DFT results

Cu2Mg2CO in R3m | SevenNet-0 (machine-learned potential) | cell volume (hexagonal axes) 212.6 Å³ | number of atoms in the cell 18 | volume per atom 11.81 Å³
hexagonal O4SiTi in P63mc | optPBE-vdW | cell volume (12 atoms) 252.2 Å³